Calculated properties

r2SCAN+rVV10 predicts that MgSb2Te4 in R-3m has a calculated Eg (freestanding monolayer) of 1.02 eV.